Calculated properties

Sc2GaAl3 (R-3m)
functional: MACE-MPA-0 (machine-learned potential)
lowest zone-centre optic mode frequency (negative when imaginary): 99.64 cm⁻¹

ZnIn2SnN4 (Pm, monoclinic)
functional: PET-OMAD-S (machine-learned potential)
lowest zone-centre optic mode frequency (negative when imaginary): 78.44 cm⁻¹